Calculations on ordered LiPbP$_{0.5}$Sb$_{0.5}$ (R3m) with GGA-PBEsol yield a lowest optical phonon at the zone centre (negative if imaginary) of 13.83 cm⁻¹.
With HSE, we obtain for Ag1 Ge1 Hg1 Na1 S1 Se3 (P1) (-1% biaxial strain in the (010) plane) a lowest optical phonon at the zone centre (negative if imaginary) of 27.46 cm⁻¹.
Calculations on Hf1 Sn1 W1 (I4/mmm) with r²SCAN yield a lowest optical phonon at the zone centre (negative if imaginary) of 73.01 cm⁻¹.
With r²SCAN, we obtain for Ba6 Ca2 Sr1 Zn3 (Cmm2) (+1.5% biaxial strain in the (001) plane) a lowest optical phonon at the zone centre (negative if imaginary) of 27.40 cm⁻¹.
With GGA-PBEsol, we obtain for Al1 Ni1 (Pmmn) a lowest optical phonon at the zone centre (negative if imaginary) of 105.9 cm⁻¹.
Calculations on Al4 As5 B1 (R3m) with GFN1-xTB (tight binding) yield a lowest optical phonon at the zone centre (negative if imaginary) of 22.89 cm⁻¹.
With HSE, we obtain for Ge1 Sb1 Zr1 (P4/nmm) (-1% uniaxial strain along [001]) a lowest optical phonon at the zone centre (negative if imaginary) of 102.0 cm⁻¹.
With GGA-PBEsol, we obtain for N1 Se1 Ti1 Zr1 (P$\bar{6}$m2) a lowest optical phonon at the zone centre (negative if imaginary) of 110.0 cm⁻¹, a resistivity from phonons at 300 K (in the basal plane) of 20.80 μΩ cm, a resistivity from phonons at 300 K (along c) of 34.02 μΩ cm, an electron-phonon coupling constant λ of 0.453 and an electrons' mean free path at 300 K of 5.912 nm.
With HSE, we obtain for Ca2 Pt1 Zn1 (Amm2) a lowest optical phonon at the zone centre (negative if imaginary) of 84.61 cm⁻¹.
With GGA-PBEsol, we obtain for ordered GaP$_{0.75}$Sb$_{0.25}$ (I$\bar{4}$2m) a lowest optical phonon at the zone centre (negative if imaginary) of 79.73 cm⁻¹, a mean lattice thermal conductivity at 300 K of 29.48 W/(m K), a lattice thermal conductivity across the c axis at 300 K of 31.32 W/(m K), a lattice thermal conductivity along the c axis at 300 K of 25.80 W/(m K) and a mean lattice thermal conductivity at 300 K with a single isotope of each element of 31.07 W/(m K).
With r²SCAN, we obtain for Hf2 N3 Y1 (P$\bar{3}$m1) (+2% uniaxial strain along [0001], other dimensions held) a lowest optical phonon at the zone centre (negative if imaginary) of 94.39 cm⁻¹.
With r²SCAN, we obtain for K1 La1 Rb1 Te4 Y1 (P2/m) (+1.6% biaxial strain in the (001) plane) a lowest optical phonon at the zone centre (negative if imaginary) of 48.07 cm⁻¹.
Calculations on Ba1 Cl3 S3 Sr2 Tl3 (Cm) (+1% biaxial strain in the (001) plane) with GGA-PBEsol yield a lowest optical phonon at the zone centre (negative if imaginary) of 43.14 cm⁻¹, a mean electronic relative permittivity of 4.627 and a long-wavelength refractive index (mean over directions) of 2.151.
With HSE, we obtain for Mg4RhNi (I422) a lowest optical phonon at the zone centre (negative if imaginary) of 89.20 cm⁻¹.
With rVV10, we obtain for ordered ZrS$_{1.5}$Te$_{0.5}$ (P3m1) a lowest optical phonon at the zone centre (negative if imaginary) of 20.64 cm⁻¹.
With PET-MAD-S 1.6 (machine-learned potential), we obtain for ordered GaP$_{0.8}$Sb$_{0.2}$ (R3m) (at 1.5 GPa) a lowest optical phonon at the zone centre (negative if imaginary) of 44.01 cm⁻¹.
With MACE-MPA-0 (machine-learned potential), we obtain for LiYAuAl (F-43m) a lowest optical phonon at the zone centre (negative if imaginary) of 122.7 cm⁻¹.
Calculations on Mg2CdHgZnS5 (Cm) with r²SCAN yield a lowest optical phonon at the zone centre (negative if imaginary) of 30.77 cm⁻¹, a mean electronic relative permittivity of 5.127 and a long-wavelength refractive index (mean over directions) of 2.264.
With rVV10, we obtain for Al2 O11 Ti4 (P$\bar{1}$) a lowest optical phonon at the zone centre (negative if imaginary) of 79.69 cm⁻¹.
With GGA-PBEsol, we obtain for TiCuAl2 (R3m) a lowest optical phonon at the zone centre (negative if imaginary) of 109.7 cm⁻¹, a resistivity from phonons at 300 K (in the basal plane) of 14.27 μΩ cm, a resistivity from phonons at 300 K (along c) of 86.91 μΩ cm, an electron-phonon coupling constant λ of 0.253 and an electrons' mean free path at 300 K of 9.558 nm.
With r²SCAN, we obtain for BaAg2SiS4 (I222) a lowest optical phonon at the zone centre (negative if imaginary) of 31.95 cm⁻¹, a mean electronic relative permittivity of 5.622 and a long-wavelength refractive index (mean over directions) of 2.371.
With r²SCAN, we obtain for Ba4 O3 (P$\bar{4}$3m) (+3.6% biaxial strain in the (111) plane) a lowest optical phonon at the zone centre (negative if imaginary) of 74.55 cm⁻¹.
With GGA-PBEsol, we obtain for ordered Sn$_{0.5}$Ge$_{0.5}$S$_{2}$ (P$\bar{4}$2c) a lowest optical phonon at the zone centre (negative if imaginary) of 70.68 cm⁻¹.
With r²SCAN, we obtain for Te1 Zr1 (P$\bar{6}$m2) (-0.75% uniaxial strain along [11-20]) a lowest optical phonon at the zone centre (negative if imaginary) of 198.0 cm⁻¹.